First-principles data

1. SiSn (Imm2, #44): GFN1-xTB (tight binding) unit-cell volume (12 atoms) 325.3 Å³
2. Ni3Pd (Fmmm): PET-OMat-S (machine-learned potential) unit-cell volume (16 atoms) 192.0 Å³
3. Cs2SrP6 (P6/m): r2SCAN+rVV10 unit-cell volume 271.3 Å³, number of formula units Z 1, volume per atom 30.14 Å³
4. Cd2Ge2P3As (C2): PET-OMat-S+D3(BJ) (machine-learned potential) unit-cell volume 367.3 Å³, number of formula units Z 2